First-principles data

Bi6O8Te (space group R-3)
functional: PBEsol
unit cell volume (hexagonal axes, Z = 3): 899.8 Å³
volume per atom: 20.00 Å³

Cr3MnSe4 (space group P2/m)
functional: PBEsol
volume of the unit cell: 131.7 Å³
number of formula units Z: 1
volume per atom: 16.46 Å³

NbMoAgAl5 (space group Pmm2)
functional: PET-OMAD-S (machine-learned potential)
cell volume: 123.7 Å³
number of formula units Z: 1

Co3Cu5 (space group P4/mmm)
functional: r2SCAN
unit cell volume: 89.84 Å³
number of formula units Z: 1

Ru3Al2B2 (space group Cmmm)
functional: PET-MAD-S 1.6 (machine-learned potential)
unit cell volume (Z = 2): 155.8 Å³

lanthanum fluoride (space group P-3c1)
functional: r2SCAN
conventional cell volume: 331.0 Å³
number of formula units Z: 6
volume per atom: 13.79 Å³

ScPt2Cd (space group I-4m2)
functional: MACE-MPA-0 (machine-learned potential)
unit-cell volume: 139.4 Å³
number of formula units Z: 2

Cu3Te2 (space group P4mm)
functional: PBEsol
volume of the conventional unit cell (Z = 1): 94.17 Å³